Calculated properties

Crystal	Space group	Theory	Result
Co2SbTe3	Pm, no. 6	r²SCAN	energy above the convex hull 8 meV/atom; cohesive energy 3.30 eV per atom; DOS(EF) 0.31 per eV per atom; unrenormalised electronic heat capacity coefficient 4.44 mJ/(mol K²); volumetric mass density 7.98 g/cm^3; DFT+SOC formation energy -0.159 eV per atom
TiNbCN	P4/mmm, no. 123	PBEsol	entropy at 298.15 K 65.24 J/(mol K)